{"compound": "Hf2RuPdSb2", "space_group": "I-42d", "system": "conduction electrons", "method": "r²SCAN + spin-orbit coupling", "remark": "The undoped crystal's own electrons and holes change the coefficient by 10 μV/K or more up to 10¹⁹ per cm³ at 900 K, and the second set's often at heavier doping and lower temperature too. Those values hang on the gap, and on giving electrons and holes the same relaxation time. HSE06 gives these bands a gap of 1.12 eV", "Seebeck coefficient at 300 K (doping 1e+18 per cm³) [μV/K]": -522, "Seebeck coefficient at 300 K (doping 1e+19 per cm³) [μV/K]": -326, "Seebeck coefficient at 300 K (doping 1e+20 per cm³) [μV/K]": -147, "Seebeck coefficient at 300 K (doping 1e+21 per cm³) [μV/K]": -42}
{"compound": "La5Pt2In", "space_group": "I4/mcm", "method": "r2SCAN meta-GGA", "states at Fermi level with spin-orbit coupling [per eV per atom]": 0.86}
{"compound": "zirconium silicate", "space_group": "I4_1/amd", "system": "P-N pair (P_Si–N_O)", "method": "r2SCAN meta-GGA", "remark": "N_O–P_Si(+5) may not be converged; the host may rearrange around N_O–P_Si(+3); the host may rearrange around N_O–P_Si(+5)", "transition level above valence band (+5/+3) [eV]": -0.32}
{"compound": "Ca3HfSi2O9", "space_group": "P2_1/c", "method": "r2SCAN meta-GGA", "electron Frohlich coupling": 2.87, "electron polaron binding [meV]": 189, "electron polaron mass [m_e]": 1.2, "mean longitudinal polar phonon [meV]": 63}
{"compound": "Cr2Pd9Sb", "space_group": "P4/mmm", "method": "r2SCAN meta-GGA", "states at the Fermi level [per eV per atom]": 0.94}
{"compound": "tetragonal niobium arsenide (001) on a cubic boron nitride (110) substrate", "method": "r²SCAN+rVV10", "shortest distance across [Å]": 2.12}
{"compound": "hexagonal boron nitride (0001)/cubic Mg3NF3(100) interface", "method": "r²SCAN+rVV10 with HSE06 band edges", "valence offset (film less substrate) [eV]": 0.16, "conduction offset (film less substrate) [eV]": 0.19}
{"compound": "Ba3Au3Zn", "space_group": "C2/m", "method": "r2SCAN meta-GGA", "field gradient Vzz (Zn) [×10²¹ V/m²]": 6.53, "field gradient's asymmetry (Zn)": 0.18, "quadrupole coupling size (Zn) [MHz]": 19.2, "highest NQR line (Zn) [MHz]": 5.74}
{"compound": "Ba3Te2S", "space_group": "P-3m1", "method": "r²SCAN + spin-orbit coupling", "undoped Seebeck coefficient (a, 900 K) [μV/K]": -417, "undoped Seebeck coefficient (c, 900 K) [μV/K]": -798}
{"compound": "Ca2MnNi3Ge4", "space_group": "P-4m2", "method": "r2SCAN meta-GGA", "resistivity times mean free path along worst axis [×10⁻¹⁶ Ω m²]": 36.2}
{"compound": "ferroelectric orthorhombic zirconia(100)/tetragonal Zr3GeO8(001) interface", "method": "r²SCAN+rVV10 with HSE06 band edges", "valence offset (film less substrate) [eV]": 0.324, "conduction offset (film less substrate) [eV]": 0.109}
{"compound": "NaLiTl2I4", "space_group": "P2/m", "method": "r²SCAN+rVV10", "hole mass (normal to the ab plane) [m_e]": 0.31, "hole mass (along b) [m_e]": 0.92, "hole mass (along a) [m_e]": 0.93}